Calculations on BaMgZnGa2 intermetallic [C2, #5] with vdW-DF-cx yield a DOS near E_F (about ±0.4 eV) of 0.454 states/eV per atom.